CrS₂ (chromium disulfide) (R3m), T = 600 K by r2SCAN+rVV10 → median free path (heat carriers) 39 nm, median speed (heat carriers) 3.7 km/s, median lifetime (heat carriers) 7.9 ps
LiScIrSb (F-43m) by PBE0 → calculated widest gap near the Fermi level 2.192 eV, calculated gap between filled and empty levels 2.192 eV
Rh2Pt5 (C2/m) by DFT (r2SCAN) → mean Bader charge (Rh) 0.27 e, mean Bader charge (Pt) -0.11 e
Ba2ZnF8 (C2/m) by DFT (r2SCAN) → net moment 0.00 μB/atom
YSc₂Zn₂ (Cmcm) by DFT (r2SCAN) → nearest neighbours (Sc–Zn) 2.87 Å, nearest neighbours (Y–Zn) 3.00 Å
AlGeBi (R3̄m) by r2SCAN+rVV10 → net moment 0.00 μB/atom
MnPtGeO6 (P-31c) by r2SCAN+U → energy of formation -1.38 eV/atom
CaMg₆ZnO₈ (P4/mmm) by DFT (r2SCAN) → rms displacement at 298 K (Ca, c) 0.062 Å, rms displacement at 298 K (Ca, perpendicular to c) 0.055 Å, rms displacement at 298 K (Mg, c) 0.066 Å, rms displacement at 298 K (Mg, perpendicular to c) 0.071 Å, rms displacement at 298 K (Zn, c) 0.077 Å, rms displacement at 298 K (Zn, perpendicular to c) 0.071 Å
TaAl (P4/mmm) by DFT (r2SCAN) → volume 16.6 Å³/atom
nickel germanide (001) (Pnma) contact on hafnium germanate (001) (I4₁/a) by r2SCAN+rVV10 with HSE06 band edges (remark: this method failed a lab check: a barrier's change between two metals on one substrate) → electron barrier 2.01 eV, hole barrier 4.24 eV
Y₄RhZn₂Al (R3̄m) by DFT (r2SCAN) → mean Bader charge (Y) 1.49 e, mean Bader charge (Rh) -2.24 e, mean Bader charge (Zn) -1.19 e, mean Bader charge (Al) -1.35 e
ScGaAl2O6 (C2/c) by DFT (r2SCAN) → field gradient Vzz (Sc) 2.83 ×10²¹ V/m², field gradient's asymmetry (Sc) 0.45, quadrupole coupling size (Sc) 15.1 MHz, highest NQR line (Sc) 3.16 MHz, field gradient Vzz (Ga) -8.11 ×10²¹ V/m², field gradient's asymmetry (Ga) 0.35
LaPd₂O₄ (I4₁/a) by DFT (r2SCAN) → Curie Weiss temperature 55 K
NbVFe (Imma) by r2SCAN+SOC → orbital moments (spins along c, Nb) -0.007 μB, orbital moments (spins along c, V) -0.006 μB
elpasolite K₂LiAlH₆ by M06-2X → calculated band gap 5.87 eV
ScCrRh₄Al₂ (P4/mmm) by DFT (r2SCAN) → field gradient's asymmetry (Rh) 0.91
Cu₂SnCl₆ (R3) by RS-DDH → calculated smallest direct gap 2.634 eV
CoNi₅Pt₆ (Immm) by DFT (r2SCAN) → mean Bader charge (Co) 0.65 e, mean Bader charge (Ni) 0.42 e, mean Bader charge (Pt) -0.46 e
ScAlO₃ (scandium orthoaluminate) (R3̄) by DFT (r2SCAN) → elastic constant (C11) 384 GPa, elastic constant (C12) 174 GPa, elastic constant (C13) 124 GPa, elastic constant (C33) 348 GPa, elastic constant (C44) 112 GPa, elastic constant (C14) 12.9 GPa
rock-salt lead monotelluride, lithium dopant on a lead site, at the allowed chemical potentials that minimize its formation energy by r2SCAN+rVV10 with HSE06 band edges → formation energy with Fermi level at valence band top (charge +1) 1.12 eV, formation energy with Fermi level at valence band top (charge 0) 0.52 eV, formation energy with Fermi level at valence band top (charge -1) 0.52 eV
MgMn8Si10O30 (P1) by r2SCAN+U → effective density of valence states at 300 K 2.3e+20 per cm³, distance to the next valence band of its spin 0.35 eV, distance to the valence top of the other spin 0.62 eV
HfWO4 (P-1) by r2SCAN+U → volume 13.5 Å³/atom
Na₂CdSnS₄ (I4̄) by DFT (r2SCAN) → density 3.15 g/cm³, energy above competing phases 27 meV/atom, cohesive energy 3.24 eV/atom
Nb2MoTe6 (C2/m), -1% biaxial strain in the (100) plane by rev-vdW-DF2 (remark: doubtful) → density of states within about 0.2 eV of the Fermi level 0.392 states/eV per atom